Computed values

Q: What does r²SCAN give for monoclinic Ca7NbSi2N9 [P2_1/m, monoclinic]?
A: The energy above hull is 0.0 meV/atom, the cohesive energy is 5.26 eV/atom and the density is 3.46 g/cm³.

Task: estimate the r²SCAN result for the (201) surface of TaNb2B2 [P4/mbm].
Answer: surface energy 3.10 J/m2

Q: What does RPBE give for CrB-type scandium monosilicide [Cmcm, orthorhombic]?
A: The energy of formation is -0.80 eV/atom.

Q: What does r2SCAN+rVV10 give for orthorhombic CsEuMgSe3 (cesium europium magnesium selenide) [Cmcm, orthorhombic]?
A: The band centre from the Fermi level (filled shells, Se 4p) is -1.54 eV.

Q: What does an estimate of Ce³⁺'s light (r2SCAN+U ΔSCF and a learned potential's force constants, scaled to measurement) give for monoclinic Rb3Ca2NbO6 (rubidium calcium niobium oxide) [C2/m, monoclinic]?
A: The estimated energy of Ce³⁺'s 5d-4f emission is 1.70 eV.

Q: What does PBEsol give for monoclinic MnTiVO4 (manganese titanium vanadium oxide) [Cm, monoclinic] (remark: not the ground state)?
A: The density of states within about 0.2 eV of the Fermi level is 0.617 states/eV per atom, the spin polarisation near the Fermi level is 48.26 % and the largest spin moment on one atom is 4.170 μB.

Q: What does HSE06+BSE give for C3H7PO2 [P-1] (at 3 GPa)?
A: The binding energy of the lowest direct exciton is 2.354 eV, the energy of the lowest bright exciton is 2.955 eV and the refractive index at 589 nm with excitons is 1.880.

Q: What does r2SCAN+rVV10 give for Hf(0001) on TiB(210) (FeB structure)?
A: The work of separation is 3.95 J/m², the work of adhesion (at most twice the metal's surface energy) is 3.95 J/m², the contact angle is 34 degrees and the spacing is 1.93 Å.